First-principles data

## YFBr₂ in P6₃/mmc, #194, nanosheet, 1 layer
DFT-LDA results
cleavage energy: 0.19 J/m2

## 2H-MoS2 in P63/mmc, carriers: holes
PBEsol, with HSE06's band energies results
hole mobility from full matrix elements, along the best axis: 500 cm²/(V s)
hole mobility in the basal plane, where the crystal is tetragonal, trigonal or hexagonal: 500 cm²/(V s)
hole mobility along c, where the crystal is tetragonal, trigonal or hexagonal: 240 cm²/(V s)
weighted hole mobility, the mobility times the density-of-states mass to the power 3/2: 250 cm²/(V s)
momentum relaxation time of holes: 170 fs
size of the Seebeck coefficient with 10¹⁸ holes per cm³, by that model: 400 μV/K

## Na₂InPuI₆ in R3, #146
r²SCAN+U results
field gradient Vzz (In): 0.80 ×10²¹ V/m²
field gradient's asymmetry (In): 0.28
quadrupole coupling size (In): 15.0 MHz
highest NQR line (In): 2.48 MHz

## TlRu(PO₄)₂ in R3̄, #148
r²SCAN shifted to the HSE06 gap results
calculated onset above band gap: 0.05 eV
direct absorption at 589 nm: 17 per μm
efficiency of an ideal solar cell 0.5 μm thick by direct absorption: 32.0 %